DFT results

Formula	Space group	System	Functional	Remark	Result
TiMo2C2	P-3m1	-	PBEsol	-	enthalpy of formation -0.53 eV/atom
NbCr2Si	Ama2	using the Ta2NbSi cell parameters	HSE06	-	DOS near E_F (about ±0.2 eV) 0.438 states/eV per atom; spin polarization ratio near the Fermi energy 13.21 %; highest spin magnetic moment among all atomic sites 3.594 μB
InGaN2	Pmc21	(100) surface, 8.3 Å film	r2SCAN+SOC	-	surface electron affinity χ 4.54 eV
Zn3AlGa4	R-3m	-	HISS	doubtful: the cell and its end members may not have kept one structure	mixing enthalpy with respect to R-3m Zn3Ga5 and R-3m Zn3Al5 22.41 meV per atom
V5Se2S2	C2/m	neutral vanadium-on-Se antisite, pure-element reservoirs, 27-atom supercell	HSE06	doubtful: it includes the strain energy of another functional's geometry	E_f 3.21 eV
C13H15ClMoO3	P-1	-	r2SCAN+rVV10	-	electron density-of-states effective mass 13 m0; 300 K effective density of conduction-band states N_C 1.2e+21 cm⁻³; energy separation between the two lowest conduction bands 0.00 eV; hole DOS effective mass 27 m0; effective density of states in the valence band at 300 K 3.5e+21 cm⁻³; energy separation between the two highest valence bands 0.00 eV
In5Ge	Cmmm	-	r2SCAN	-	enthalpy of formation 0.10 eV/atom
GaP (001) with a RhGe overlayer	-	-	r2SCAN with HSE06 band edges	this method failed a lab check: a barrier's change between two contacts on one III–V crystal; this method failed a lab check: a barrier's change between two nitrides or other such compounds on Si or Ge	n-type Schottky barrier 1.35 eV; p-type Schottky barrier 0.881 eV
Cd2GaBiO6	R3	-	MACE-MPA-0 (machine-learned potential)	-	bulk modulus K 137 GPa
HfZr2Se2Te4	Cm	2D sheet, 1L	r2SCAN	doubtful: it includes the strain energy of another functional's geometry	enthalpy of formation -1.19 eV/atom
SrMg2NiF8	Cmmm	-	r2SCAN+U	-	ratio of bulk modulus to shear modulus 2.64; longitudinal wave speed c_L 6.11 km/s; transverse acoustic velocity 3.07 km/s; Debye-averaged speed of sound 3.44 km/s; characteristic Debye temperature Θ 438 K; minimum phonon thermal conductivity 1.2 W/m-K
BaPtGe	P213	-	PBEsol + spin-orbit coupling	-	phonon cutoff energy 30 meV
Bi8Se(01-13)	P-3m1	-	r2SCAN+D4	-	vacuum work function 4.21 eV
a-Ge0.17Te0.63Se0.2	-	-	r2SCAN+rVV10	a learned potential made the glass	mass density 5.20 g/cm3
LaZnIn	P63/mmc	-	r2SCAN	-	energy span of the magnon dispersion 165 meV
a-O-Al (40 at.% Al, balance O)	-	point defect S_Al, mean over sites, Fermi level at the valence band's top, against orthorhombic S8 and fcc Al	r2SCAN	the same calculation in HSE06 failed its lab check; a learned potential made the glass	formation energy of the +3 charge state 4.42 eV; formation energy of the +2 charge state 5.81 eV; formation energy of the +1 charge state 5.53 eV; formation energy of the 0 charge state 8.06 eV